Computed values

Task: estimate the r²SCAN+rVV10 result for Ba₂IPdRh in P6̄m2.
Answer: ρ 6.28 g/cm³, cohesive energy 4.18 eV/atom and DOS(E_F) 0.21 per eV per atom

Task: estimate the r²SCAN+rVV10 result for FK₂NbO₃ in I4mm.
Answer: ρ 3.74 g/cm³, ΔE vs. competing phases 4 meV per atom and cohesive energy 5.45 eV/atom

Q: What does r2SCAN meta-GGA give for Ir₃LiSr₂ in R3̄m?
A: The ρ is 10.82 g/cm³, the cohesive energy is 4.71 eV/atom and the DOS(E_F) is 0.41 per eV per atom.

Q: What does r²SCAN+rVV10 give for HfK₂MgS₄ in P2/m?
A: The ρ is 3.77 g/cm³, the ΔE vs. competing phases is -4 meV per atom and the cohesive energy is 4.56 eV/atom.

Task: estimate the DFT (PBEsol) result for Mo₃N₄Ti in Pm3̄m.
Answer: ρ 8.352 g/cm³, average nearest-neighbor distance 2.135 Å, lattice parameter a 4.271 Å and average of the 6 shortest interatomic distances from the Mo site 2.135 Å

Q: What does DFT (PBE) give for clinopyroxene CaFeO₆Si₂?
A: The ρ is 3.59 g/cm³, the ΔE vs. competing phases is 76 meV per atom and the cohesive energy is 5.96 eV/atom.
Measurements on it find a density of 3.53 g/cm³ (hedenbergite).

Task: estimate the r2SCAN meta-GGA result for C₃HfTa₂ in Immm.
Answer: ρ 13.87 g/cm³, ΔE vs. competing phases 4 meV per atom, cohesive energy 8.37 eV/atom and DOS(E_F) 0.26 per eV per atom

Task: estimate the r2SCAN meta-GGA result for NbPtSi in Pnma.
Answer: ρ 11.52 g/cm³, ΔE vs. competing phases -109 meV per atom, cohesive energy 6.44 eV/atom and DOS(E_F) 0.49 per eV per atom

Task: estimate the DFT (PBE) result for Ni₃Ta in I4/mmm.
Answer: ρ 11.93 g/cm³, ΔE vs. competing phases 38 meV per atom, cohesive energy 5.93 eV/atom and DOS(E_F) 0.50 per eV per atom

Task: estimate the DFT (PBEsol) result for cesium pentafluoroaluminate in P4/mmm.
Answer: ρ 3.93 g/cm³

Q: What does r²SCAN+rVV10 give for Cl₁₅Pb₇Tl in R3m?
A: The ρ is 5.28 g/cm³ and the cohesive energy is 3.28 eV/atom.

Q: What does r2SCAN meta-GGA give for Sr2CrVO6 in Fm-3m?
A: The ρ is 5.52 g/cm³ and the cohesive energy is 5.81 eV/atom.

Q: What does r²SCAN+U give for K2V4O9 in I-4?
A: The ρ is 2.71 g/cm³ and the ΔE vs. competing phases is 42 meV per atom.

Task: estimate the r2SCAN meta-GGA result for CaCu₃O₄ in P4/mmm.
Answer: ρ 5.11 g/cm³, cohesive energy 4.47 eV/atom and DOS(E_F) 0.051 per eV per atom

Task: estimate the r2SCAN meta-GGA result for ClCuIn₂S₃ in R3̄m.
Answer: ρ 4.64 g/cm³, ΔE vs. competing phases 15 meV per atom and cohesive energy 3.49 eV/atom

Task: estimate the r²SCAN+rVV10 result for CdGe₄Rb₂ in Imm2.
Answer: ρ 3.80 g/cm³, ΔE vs. competing phases 54 meV per atom and cohesive energy 2.87 eV/atom